crystal  space group  functional  remark  result
huntite-type DyAl3(BO3)4  -  r²SCAN  signs depend on the cell's orientation  electronic contribution to the Pockels coefficient r11 -0.72 pm/V; electronic contribution to the Pockels coefficient r41 0.00 pm/V
Ba3MgTiWO9  No. 186  r²SCAN  signs depend on the cell's orientation  electronic contribution to the Pockels coefficient r33 0.59 pm/V; electronic contribution to the Pockels coefficient r13 -0.15 pm/V; electronic contribution to the Pockels coefficient r51 -0.15 pm/V
SbP5  No. 8  r2SCAN and r2SCAN+rVV10  signs depend on the cell's orientation  electronic contribution to the Pockels coefficient r33 19.4 pm/V; electronic contribution to the Pockels coefficient r31 -4.64 pm/V; electronic contribution to the Pockels coefficient r11 -3.01 pm/V; electronic contribution to the Pockels coefficient r53 -2.14 pm/V; electronic contribution to the Pockels coefficient r51 1.33 pm/V; electronic contribution to the Pockels coefficient r13 1.15 pm/V
GaSe2  No. 1  r2SCAN and r2SCAN+rVV10  signs depend on the cell's orientation  electronic contribution to the Pockels coefficient r22 3.36 pm/V; electronic contribution to the Pockels coefficient r23 -1.69 pm/V; electronic contribution to the Pockels coefficient r11 6.39 pm/V; electronic contribution to the Pockels coefficient r43 2.79 pm/V; electronic contribution to the Pockels coefficient r62 3.32 pm/V; electronic contribution to the Pockels coefficient r13 -2.58 pm/V
Cd3Zn2TeSe4  No. 44  r2SCAN and r2SCAN+rVV10  signs depend on the cell's orientation  electronic contribution to the Pockels coefficient r42 3.05 pm/V; electronic contribution to the Pockels coefficient r23 2.94 pm/V; electronic contribution to the Pockels coefficient r51 -2.24 pm/V; electronic contribution to the Pockels coefficient r13 -2.22 pm/V; electronic contribution to the Pockels coefficient r33 0.48 pm/V
berlinite (AlPO4)  P3121  r²SCAN  signs depend on the cell's orientation  electronic contribution to the Pockels coefficient r11 -0.25 pm/V; electronic contribution to the Pockels coefficient r41 0.00 pm/V
Pb3Zr2TiO9  No. 8  r²SCAN  signs depend on the cell's orientation  electronic contribution to the Pockels coefficient r11 -0.58 pm/V; electronic contribution to the Pockels coefficient r51 0.81 pm/V; electronic contribution to the Pockels coefficient r42 0.96 pm/V; electronic contribution to the Pockels coefficient r23 0.93 pm/V; electronic contribution to the Pockels coefficient r33 0.03 pm/V; electronic contribution to the Pockels coefficient r53 -0.13 pm/V
Ba2SnS4  No. 40  r2SCAN and r2SCAN+rVV10  signs depend on the cell's orientation  electronic contribution to the Pockels coefficient r42 2.23 pm/V; electronic contribution to the Pockels coefficient r13 -1.99 pm/V; electronic contribution to the Pockels coefficient r23 2.42 pm/V; electronic contribution to the Pockels coefficient r51 -1.92 pm/V; electronic contribution to the Pockels coefficient r33 0.88 pm/V
SrAu2GeSe4  No. 23  r2SCAN and r2SCAN+rVV10  signs depend on the cell's orientation  electronic contribution to the Pockels coefficient r41 2.42 pm/V; electronic contribution to the Pockels coefficient r63 2.12 pm/V; electronic contribution to the Pockels coefficient r52 1.75 pm/V
NaAg(NO2)2  No. 43  r²SCAN  signs depend on the cell's orientation  electronic contribution to the Pockels coefficient r23 2.90 pm/V; electronic contribution to the Pockels coefficient r13 1.93 pm/V; electronic contribution to the Pockels coefficient r42 3.39 pm/V; electronic contribution to the Pockels coefficient r33 -0.79 pm/V; electronic contribution to the Pockels coefficient r51 1.52 pm/V
Cu3NbSe3S  R3m  r²SCAN  signs depend on the cell's orientation  electronic contribution to the Pockels coefficient r33 1.06 pm/V; electronic contribution to the Pockels coefficient r22 -0.92 pm/V; electronic contribution to the Pockels coefficient r51 -0.37 pm/V; electronic contribution to the Pockels coefficient r13 -0.36 pm/V
MoS2  No. 187  r2SCAN and r2SCAN+rVV10  signs depend on the cell's orientation  electronic contribution to the Pockels coefficient r22 0.00 pm/V